Calculated properties

InSnCu2 (P-6m2), 3 + 3 superlattice | PET-OMAD-S (machine-learned potential) | E_f -0.02 eV/atom